| Compound | Symmetry | Functional | Result |
|---|---|---|---|
| HfPd₃Pt₄ | Immm | DFT-r2SCAN | partial DOS of Hf 5d states at EF per eV and Hf atom 0.12; partial DOS of Pd 4d states at EF per eV and Pd atom 0.44; partial DOS of Pt 5d states at EF per eV and Pt atom 0.72 |
| BaCu₃ | Pmmn | DFT-r2SCAN | partial DOS of Ba 5d states at EF per eV and Ba atom 0.71; partial DOS of Cu 3d states at EF per eV and Cu atom 0.075 |
| Sc₆Pd₅Ge | P2/m | DFT-r2SCAN | partial DOS of Sc 3d states at EF per eV and Sc atom 0.63; partial DOS of Pd 4d states at EF per eV and Pd atom 0.20; partial DOS of Ge 4s states at EF per eV and Ge atom 0.025; partial DOS of Ge 4p states at EF per eV and Ge atom 0.41 |
| Y₃MgCu₂AgIn₂ | Amm2 | DFT-r2SCAN | partial DOS of Y 4d states at EF per eV and Y atom 1.08; partial DOS of Cu 3d states at EF per eV and Cu atom 0.094; partial DOS of Ag 4d states at EF per eV and Ag atom 0.046; partial DOS of In 5s states at EF per eV and In atom 0.034; partial DOS of In 5p states at EF per eV and In atom 0.56 |
| Rh4ZnAl3 | Pmmm | DFT-r2SCAN | partial DOS of Rh 4d states at EF per eV and Rh atom 0.25; partial DOS of Zn 3d states at EF per eV and Zn atom 0.012; partial DOS of Al 3p states at EF per eV and Al atom 0.093 |
| GdNpRu₂ | P4/mmm | DFT-r2SCAN | partial DOS of Gd 5d states at EF per eV and Gd atom 0.41; partial DOS of Gd 4f states at EF per eV and Gd atom 0.027; partial DOS of Np 6d states at EF per eV and Np atom 0.20; partial DOS of Np 5f states at EF per eV and Np atom 1.32; partial DOS of Ru 4d states at EF per eV and Ru atom 0.55 |
| MnRh₅In₄ | P4/mmm | DFT-r2SCAN | partial DOS of Mn 3d states at EF per eV and Mn atom 0.13; partial DOS of Rh 4d states at EF per eV and Rh atom 0.31; partial DOS of In 5s states at EF per eV and In atom 0.009; partial DOS of In 5p states at EF per eV and In atom 0.14 |
| AgGa₃ | Pmm2 | DFT-r2SCAN | partial DOS of Ag 4d states at EF per eV and Ag atom 0.056; partial DOS of Ga 4s states at EF per eV and Ga atom 0.080; partial DOS of Ga 4p states at EF per eV and Ga atom 0.25 |